Simulation summary

According to r²SCAN+rVV10, cubic zirconia (111) on top of RbLuS2 (0001) has a work of separation W_sep of 0.24 J m-2, a d_min (film–substrate) of 3.01 Å and a dipole-induced potential shift at the interface of 1.86 eV. According to r²SCAN+rVV10, LaCu2 (10-10) on top of tungsten carbide (10-11) has a work of separation W_sep of 3.60 J m-2, a d_min (film–substrate) of 1.99 Å and a contact potential difference Φ(film) − Φ(substrate) of -0.0398 eV. According to r²SCAN+rVV10, R-3m PdCoO2(01-12) on P21/c Bi2O3(010) (remark: this method failed a lab check: work of separation) has a work of separation W_sep of 0.630 J m-2. At the r²SCAN+rVV10 level, phosphorus (010) on top of holmium nitride (100) shows a work of separation W_sep of 0.63 J m-2, a d_min (film–substrate) of 3.13 Å and a dipole-induced potential shift at the interface of 0.74 eV.